Computed values

Y2ScZrN4 in P2/m by r²SCAN → energy above the convex hull 22 meV atom⁻¹, energy of cohesion 6.66 eV/atom, N(EF) 0.15 per eV per atom, bare Sommerfeld coefficient 2.80 mJ/(mol K²), crystallographic density Dx 5.89 g/cc
VFe in Pm-3m by PBEsol+DMFT → γ 25.06 mJ/(mol K²)
Sr4Re6O19 in I23 by a learned potential, quasi-harmonic to first order, at constant pressure, without any electrons' part, on a structure that the potential relaxed and DFT didn't → Cp at 300 K (MLIP) 560 J/(mol K)
Ca₂Pd₂Pt₂P₃ in I4̄m2 by r²SCAN → energy above the convex hull 0.0 meV atom⁻¹, energy of cohesion 4.83 eV/atom, N(EF) 0.34 per eV per atom, bare Sommerfeld coefficient 7.20 mJ/(mol K²), crystallographic density Dx 8.02 g/cc, formation energy per atom including spin-orbit coupling -1.047 eV/atom
Ni₅Pt₃ in Cmmm by r²SCAN → energy above the convex hull 13 meV atom⁻¹, energy of cohesion 5.14 eV/atom, N(EF) 1.24 per eV per atom, bare Sommerfeld coefficient 23.44 mJ/(mol K²), crystallographic density Dx 14.54 g/cc, formation energy per atom including spin-orbit coupling -0.091 eV/atom
MgRh₄Al₃ in Cmmm, under biaxial strain of +0.5% in the (001) plane by PBEsol+DMFT → γ 3.392 mJ/(mol K²)
Sr₅Au₆ in Cmmm by r²SCAN → energy above the convex hull 2 meV atom⁻¹, energy of cohesion 3.50 eV/atom, N(EF) 0.41 per eV per atom, bare Sommerfeld coefficient 10.6 mJ/(mol K²), crystallographic density Dx 8.54 g/cc, formation energy per atom including spin-orbit coupling -0.807 eV/atom
Tl₃NpGe₂Se₆ in C2/m by r²SCAN+rVV10 → energy above the convex hull 82 meV atom⁻¹, energy of cohesion 3.66 eV/atom, N(EF) 0.46 per eV per atom, bare Sommerfeld coefficient 13.0 mJ/(mol K²), crystallographic density Dx 7.54 g/cc, formation energy per atom including spin-orbit coupling -0.604 eV/atom
YIr4Ga6 in P-6m2 by r²SCAN → energy above the convex hull 43 meV atom⁻¹, energy of cohesion 5.13 eV/atom, N(EF) 0.41 per eV per atom, bare Sommerfeld coefficient 10.6 mJ/(mol K²), crystallographic density Dx 11.78 g/cc, formation energy per atom including spin-orbit coupling -0.600 eV/atom
Ca2NiRh4B4 in Fmmm by r²SCAN, quasi-harmonic to first order, at constant pressure, with the electrons' part, if any → CP (r²SCAN, T = 300 K) 230 J/(mol K)
KBeP₃O₉ in P2₁2₁2₁ by r²SCAN → S_vib at 50 K 21 J/(mol K), S_vib at 100 K 66 J/(mol K), S_vib at 200 K 153 J/(mol K), S_vib at 298 K 227 J/(mol K), S_vib at 600 K 406 J/(mol K), S_vib at 1000 K 564 J/(mol K)
La₃Pd₄Al₄ in Immm by r²SCAN → energy above the convex hull 0.0 meV atom⁻¹, energy of cohesion 4.74 eV/atom, N(EF) 0.44 per eV per atom, bare Sommerfeld coefficient 11.3 mJ/(mol K²), crystallographic density Dx 6.94 g/cc
Mg₂PdAu₈ in C2/m by r²SCAN → energy above the convex hull 6 meV atom⁻¹, energy of cohesion 3.52 eV/atom, N(EF) 0.26 per eV per atom, bare Sommerfeld coefficient 6.7 mJ/(mol K²), crystallographic density Dx 15.28 g/cc, formation energy per atom including spin-orbit coupling -0.346 eV/atom
LaZn in Pnma by r²SCAN → energy above the convex hull 31 meV atom⁻¹, energy of cohesion 3.00 eV/atom, N(EF) 0.59 per eV per atom, bare Sommerfeld coefficient 2.80 mJ/(mol K²), crystallographic density Dx 6.44 g/cc
alpha-Ti by PBEsol+DMFT → γ 2.683 mJ/(mol K²) [expt.: Sommerfeld coefficient 3.34 mJ/(mol K²) (low-temperature calorimetry)]
Mg3Ru2Ga3 in P-62m by r²SCAN → energy above the convex hull 99 meV atom⁻¹, energy of cohesion 3.48 eV/atom, N(EF) 0.50 per eV per atom, bare Sommerfeld coefficient 9.44 mJ/(mol K²), crystallographic density Dx 6.16 g/cc